First-principles data

[r2SCAN] NaRuO5As [C2/c]: maximum local moment m_max = 0.76 Bohr magnetons, net magnetization = 0.00 T, E(lowest non-FM order) − E(FM) = -129.2 meV per magnetic atom
[r2SCAN] FeMnGe [I4mm]: maximum local moment m_max = 3.27 Bohr magnetons, net magnetization = 1.65 T, abs(P(EF)) = 39 %, E(lowest non-FM order) − E(FM) = 68.6 meV per magnetic atom
[r2SCAN] Mn5Ti4O18 [P-1]: maximum local moment m_max = 2.49 Bohr magnetons, net magnetization = 0.00 T, E(lowest non-FM order) − E(FM) = -13 meV per magnetic atom
[r2SCAN] SrTiSi4N7 [P63mc]: maximum local moment m_max = 0.69 Bohr magnetons, net magnetization = 0.08 T, E(lowest non-FM order) − E(FM) = 3 meV per magnetic atom